First-principles data

Formula	Symmetry	Method	Result
orthorhombic AlMnZnS4	Imma	r2SCAN	mean Zn Bader volume 13.4 Å^3; mean Mn Bader volume 9.9 Å^3; mean Al Bader volume 4.6 Å^3; mean S Bader volume 24.8 Å^3
orthorhombic CrBeRbTe3	Cmcm	r2SCAN+rVV10	mean Rb Bader volume 28.4 Å^3; mean Be Bader volume 3.1 Å^3; mean Cr Bader volume 12.4 Å^3; mean Te Bader volume 42.6 Å^3
monoclinic SnRbGeCl5	C2/c	r2SCAN+rVV10	mean Rb Bader volume 27.9 Å^3; mean Sn Bader volume 22.7 Å^3; mean Ge Bader volume 18.9 Å^3; mean Cl Bader volume 33.3 Å^3
LaCu5	F-43m	r2SCAN	mean La Bader volume 19.3 Å^3; mean Cu Bader volume 14.4 Å^3
tetragonal Sn2AuAgBa	I-4m2	r2SCAN	mean Ba Bader volume 27.9 Å^3; mean Ag Bader volume 23.5 Å^3; mean Au Bader volume 28.0 Å^3; mean Sn Bader volume 27.4 Å^3
Th2Ni2Te	C2/m	r2SCAN	mean Th Bader volume 24.4 Å^3; mean Ni Bader volume 17.4 Å^3; mean Te Bader volume 38.7 Å^3
cubic AlCu4	P2_13	r2SCAN	mean Cu Bader volume 13.6 Å^3; mean Al Bader volume 6.5 Å^3
orthorhombic Zn5Mg6Sr3	Pmmn	r2SCAN	mean Sr Bader volume 21.5 Å^3; mean Mg Bader volume 11.4 Å^3; mean Zn Bader volume 40.8 Å^3